| Crystal | Symmetry | Functional | Remark | Magnetic moment [μB/formula unit] |
|---|---|---|---|---|
| cubic Fe21Cr2B6 | Fm-3m | r²SCAN | - | 44.22 |
| tetragonal Cu3SiO4 | I-42m | r2SCAN+U | - | 0.00 |
| trigonal YGd2H4 | P-3m1 | r²SCAN | - | 0.00 |
| orthorhombic Al2Cu3Ce | Cmmm | r²SCAN | - | 0.00 |
| monoclinic C10H18MnN4O10 | C2/m | r2SCAN+U+rVV10 | - | 5.00 |
| Mn14FeCo | P4/mmm | PBEsol | - | 0.00 |
| monoclinic CsNaLi2N12 | C2 | r²SCAN | - | 0.00 |
| LaAuO2(SeO4) | C2/m | r2SCAN+rVV10 | - | 0.00 |
| tetragonal Ba2TeF2 | I4/mmm | r2SCAN+rVV10 | - | 0.00 |
| tetragonal AlAu2Eu2 | P4/mbm | PBE+U | another spin order may be lower | 14.57 |
| corundum-type Ta2Mg4O9 | P-3c1 | r2SCAN+rVV10 | - | 0.00 |
| orthorhombic Cu2GeTeSe2 | Cmc2_1 | HSEsol | - | 0.00 |
| rhombohedral Mn2Sr3Sb2Te2 | R3m | r²SCAN | - | 0.00 |
| triclinic Mo5WMg2S8 | P1 | r2SCAN+rVV10 | - | 0.00 |
| L12 Co3Ti | Pm-3m | PBEsol | - | 2.74 |
| cubic ETO | - | optB86b-vdW | in its own antiferromagnetic order | 0.00 |